Calculated properties

Calculations on ErTc2 (P63/mmc) with DFT (r2SCAN) yield a color coordinate L* of 83, an a* coordinate in CIELAB color space of 1, a b* (CIELAB color) of 2 and a C* value in CIELAB color space of 2.
With DFT (r2SCAN), we obtain for As1 Mg1 Pd1 (F-43m) a real part of the dielectric function at 633 nm of -3.2 and an optical dielectric constant (imaginary part, 633 nm) of 2.2.
Calculations on Ac1 O9 Os2 Tl3 (P-3m1) with DFT (r2SCAN) yield a Tl 6s partial density of states at the Fermi level per eV per Tl atom of 0.042, a Tl 6p partial density of states at the Fermi level per eV per Tl atom of 0.096, an Ac 6d partial density of states at the Fermi level per eV per Ac atom of 0.084, an Ac 5f partial density of states at the Fermi level per eV per Ac atom of 0.069, an Os 5d partial density of states at the Fermi level per eV per Os atom of 1.49 and an O 2p partial density of states at the Fermi level per eV per O atom of 0.29.
With r2SCAN+rVV10 with HSE06 band edges, we obtain for Pr on La's site in LaBi3Se6 (P21/m) (in the growth that favours it most) a formation energy with the Fermi level at midgap of 0.03 eV.
Calculations on a Zn_S center in Mg2 S3 Zn1 (Cc) (site 4a at 0.38 0.08 0.13) with hybrid DFT (HSE06) (remark: further charges may be stable) yield a (-1/0) CTL above the VBM of 3.60 eV and a (-1/0) CTL below the CBM of 0.50 eV.
Calculations on Cd2 P2 Se6 (C2/m) with hybrid DFT (HSE06) yield a theoretical VBM–CBM gap of 2.06 eV. In the lab, Cd2 P2 Se6 (rhombohedral, R-3) shows a band gap of 2.28 eV.
With r2SCAN+rVV10, we obtain for B4 F2 O5 (C2/m) a conduction-band effective mass along b of 0.60 mₑ, an electron effective mass at 8° from the a axis of 1.1 mₑ and an effective electron mass at 8° to the ab-plane normal of 2.5 mₑ.
With DFT (r2SCAN), we obtain for Ce5 N4 O1 (Immm) a theoretical VBM–CBM gap of 0.00 eV.
With PBEsol+DMFT, we obtain for Pt2 S3 Se3 Ti1 (Cm) a largest persistent d-electron local moment in the paramagnet of 0.000 μB and an instantaneous d-shell moment (maximum over sites) of 1.471 μB.
Calculations on I2 O6 Pb1 (P2_1/c) with r2SCAN shifted to the HSE06 gap yield a refractive index n (λ → ∞) of 2.09, an electronic part of the relative permittivity (εel) of 4.37, a refractive index at 589 nm of 2.15, a long-wavelength birefringence of 0.107, an optical anisotropy Δn (589 nm) of 0.115 and an Abbe number (νd) of 24.
Calculations on a (110) slab of B1 Nd1 Pt3 (P4mm) with DFT (r2SCAN) yield a work function φ of 3.85 eV.
Calculations on Au3 Bi1 Na2 P1 Rb1 (R3m) with DFT (LDA) yield a volume per atom of 23.8 Å3/atom.
With r2SCAN+rVV10 with HSE06 band edges, we obtain for an Al_Sn center in Mg4 Se6 Sn1 (Cc) a spectral width of the emission at T = 300 K (e⁻ capture, initial q = 0) of 0.49 eV.
With r2SCAN+U shifted to the HSE06 gap, we obtain for K2PbNi(NO2)6 (Fm-3) a direct optical absorption onset E_onset at 10 μm⁻¹ of 4.91 eV, a direct optical absorption coefficient α at λ = 589 nm of 0.00 per μm and a photovoltaic efficiency limit of a 0.5 μm film from direct optical transitions of 1.9 %.
With r2SCAN+U, we obtain for CoMnWO6 (P-31c) an abs(CQ) for O of 3.51 MHz and a highest pure quadrupole resonance frequency of oxygen of 0.960 MHz.
With DFT (r2SCAN), we obtain for Ag1 Na2 O7 P2 (C2/c) (at 300 K) a frequency at 50% cumulative lattice thermal conductivity of 44 1/cm and a frequency at 90% cumulative lattice thermal conductivity of 182 1/cm.